DFT-r2SCAN predicts that Dy2Fe14Al3 [R-3m] has a resistivity times mean free path along worst axis of 20.7 ×10⁻¹⁶ Ω m² and a spin polarisation of current of 76 %.
DFT-r2SCAN predicts that In3AgCa [I4mm] has a resistivity times mean free path along worst axis of 39.8 ×10⁻¹⁶ Ω m².